Calculations on silicon aluminum oxynitride glass (Si$_{0.95}$Al$_{0.05}$O$_{1.136}$N$_{0.559}$) with r²SCAN+rVV10 (remark: a learned potential made the glass; this method failed its lab check; its conductivities tend to be low) yield a κ$_{AF}$(300 K) of 1.03 W m-1 K-1 and a thermal diffusivity κ/(ρc) at 300 K of 0.559 mm²/s.